Sc2Ga2Sn [P4/mbm] by DFT (r2SCAN) => reflectance at 450 nm 55 %, reflectance at 550 nm 57 %, reflectance at 633 nm 54 %, reflectance at 650 nm 53 %
cubic Co2NbSn by DFT (r2SCAN) => net spin moment 0.75 μB per atom; vs measured: saturation moment per atom 0.172 μB
ScAlN2(100) [wurtzite (11-20)]/InSb(110) stack by r²SCAN+rVV10 => work of interfacial separation 0.807 J/m^2, shortest nearest-neighbour distance across the interface 2.11 Å, interfacial dipole shift -2.28 eV
Li5Zn2Ni3In5O15 [Imm2] by DFT (r2SCAN) => B_0 142 GPa
U3Si [P63/mmc] by DFT (r2SCAN) => theoretical density 16.17 g/cc, energy above the convex hull of competing phases 124 meV atom⁻¹, cohesive energy 5.40 eV/atom, total DOS at the Fermi energy 1.65 per eV per atom; vs measured: U3Si (I4/mcm): density 15.6 g/cm³
RhIrGa2 [Fm-3m] by DFT (r2SCAN) => ε_2 at 0.5 eV excluding the intraband (Drude) term 18, ε_2 at 0.75 eV excluding the intraband (Drude) term 23, ε_2 at 1 eV excluding the intraband (Drude) term 24, ε_2 at 1.25 eV excluding the intraband (Drude) term 21, ε_2 at 1.5 eV excluding the intraband (Drude) term 16, ε_2 at 2 eV excluding the intraband (Drude) term 16
CdZnSe2(100) surface [Pnma], CdSe termination above Zn, from the bulk band edges by hybrid DFT (HSE06) => surface ionization potential 6.37 eV
BaY2Si3O10 [P21/m], at 600 K by DFT (r2SCAN) => intragranular κ_lat along the a axis (grain size 100 nm) 1.5 W m-1 K-1, intragrain lattice thermal conductivity along b for a grain size of 100 nm 1.6 W m-1 K-1, κ_L along c in a single 100 nm grain 1.8 W m-1 K-1
Sr4GeSi3 [Pmm2] by DFT (r2SCAN) => electric field gradient (EFG) V_zz at germanium nuclei -10.5 ×10²¹ V/m², asymmetry parameter of the electric field gradient at Ge 0.73, modulus of the germanium nuclear quadrupole coupling e²Qq/h 49.7 MHz, max. NQR freq. (Ge) 7.92 MHz
Ba2Zn4Mn2As2Te5 [I-4m2] by hybrid DFT (HSE06) => net spin moment 0.00 μB per atom
Ni19Si12 [C2] by DFT (r2SCAN) => average Bader charge of Ni -0.34 e, average Bader charge of Si 0.54 e
BaCuSn2 [Cmcm] by DFT (r2SCAN) => unscreened intraband plasma energy 4.16 eV, lowest bare plasma energy over all polarisations 2.66 eV, energy of the lowest-lying plasmon 11.37 eV, absorptance averaged over the solar spectrum in the opaque limit 47 %, T_vis of a 10 nm film 31 %, width of the energy range where the principal components of Re ε differ in sign 0.00 eV
LaTiSbO6 [Pna21] by r²SCAN with spin–orbit coupling => r2SCAN band gap with spin-orbit coupling 3.20 eV
AgInTeS [I212121], +1% uniaxial strain along [100] by DFT (r2SCAN) => maximum distance from Te to its first-shell neighbors 2.808 Å, mean lateral strain ε_lat -0.389 %
BaRuIn3 [Pm-3m] by hybrid DFT (HSE06) => lowest zone-centre optic mode frequency (negative when imaginary) 65.43 cm-1
CaLaCrSnO6 [Pc] by r²SCAN+U => effective mass of electrons 1.10 m_0